Simulation summary

When orthorhombic Mo<sub>2</sub>TaBC (space group Pmc2<sub>1</sub>) is calculated with PET-MAD-S 1.6 (machine-learned potential), the conventional cell volume (Z = 2) is 115.4 Å³.